DFT results

Formula; Space group; System; Theory; Remark; r2SCAN energy of NH3 fragments coadsorbed on neighboring sites [eV]
intermetallic SrNiIn4; Cmcm, orthorhombic; (112)-oriented surface; r²SCAN; on (112), N next to Ni and Sr, H to In and Ni; -0.66
hafnium titanium carbide HfTiC2; R-3m, rhombohedral; (10-14)-oriented surface; r²SCAN; on (10−14), N next to Hf, H to C; -0.58